Simulation summary

Q: What does PET-OMAD-S (machine-learned potential) give for PdAl₆Ge₂ (P-62m, no. 189)?
A: The lowest optical-branch frequency at the BZ center (negative for an imaginary mode) is 86.66 cm⁻¹.

Q: What does PET-MAD-S 1.6 (machine-learned potential) give for V₃SnC₂ (P6₃/mmc, no. 194)?
A: The lowest optical-branch frequency at the BZ center (negative for an imaginary mode) is 64.66 cm⁻¹.

Q: What does optB88-vdW give for C40 WSi₂ (+2% (10-10) biaxial strain)?
A: The lowest optical-branch frequency at the BZ center (negative for an imaginary mode) is 127.1 cm⁻¹.

Q: What does DFT-PBEsol give for KNaSbH (P3m1, no. 156)?
A: The lowest optical-branch frequency at the BZ center (negative for an imaginary mode) is 54.10 cm⁻¹, the mean electronic dielectric constant ε_∞ is 6.271 and the mean long-wavelength refractive index is 2.504.

Q: What does DFT-PBEsol give for Sr₃InO (Pm-3m, no. 221) (fixed Ba₃InO cell) (remark: doubtful)?
A: The lowest optical-branch frequency at the BZ center (negative for an imaginary mode) is -29.85 cm⁻¹.

Q: What does PET-OMAD-S+D3(BJ) (machine-learned potential) give for ZnN₆ (P2₁/c, no. 14) (+0.75% uniaxial strain parallel to [010])?
A: The lowest optical-branch frequency at the BZ center (negative for an imaginary mode) is 29.88 cm⁻¹.

Q: What does SevenNet-l3i5 (machine-learned potential) give for CuGa3As2Te2 (P-4m2)?
A: The lowest optical-branch frequency at the BZ center (negative for an imaginary mode) is 48.91 cm⁻¹.

Q: What does DFT-PBEsol give for Mg₄RhAu (P4/mmm, no. 123)?
A: The lowest optical-branch frequency at the BZ center (negative for an imaginary mode) is 53.31 cm⁻¹.

Task: estimate the PET-MAD-S 1.6 (machine-learned potential) result for GeS₂ (P3₁21, no. 152).
Answer: lowest optical-branch frequency at the BZ center (negative for an imaginary mode) 47.47 cm⁻¹

Q: What does DFT-r2SCAN give for V₆NiBi₂ (P-62m, no. 189)?
A: The lowest optical-branch frequency at the BZ center (negative for an imaginary mode) is -84.38 cm⁻¹.

Q: What does PET-OMat-S+D3(BJ) (machine-learned potential) give for Zr₃SSe₅ (P3m1, no. 156) (biaxially strained by +2% in the (0001) plane, cell otherwise fixed)?
A: The lowest optical-branch frequency at the BZ center (negative for an imaginary mode) is 23.87 cm⁻¹.

Q: What does rVV10 give for LiS₈ (P-1, no. 2) (under 6 GPa pressure)?
A: The lowest optical-branch frequency at the BZ center (negative for an imaginary mode) is 67.33 cm⁻¹.

Task: estimate the DFT-PBEsol result for Zr₃Ti₃Ge₂As (P-62m, no. 189) (+2% (0001) biaxial strain).
Answer: lowest optical-branch frequency at the BZ center (negative for an imaginary mode) 133.9 cm⁻¹

Q: What does DFT-PBEsol give for SnPb₂CGe₂ (I-4m2, no. 119)?
A: The lowest optical-branch frequency at the BZ center (negative for an imaginary mode) is 33.85 cm⁻¹.

Task: estimate the rVV10 result for Hf₂TaTe₆ (C2/m, no. 12).
Answer: lowest optical-branch frequency at the BZ center (negative for an imaginary mode) 45.32 cm⁻¹

Task: estimate the DFT-r2SCAN result for SbInSe₂ (Cm, no. 8).
Answer: lowest optical-branch frequency at the BZ center (negative for an imaginary mode) 47.95 cm⁻¹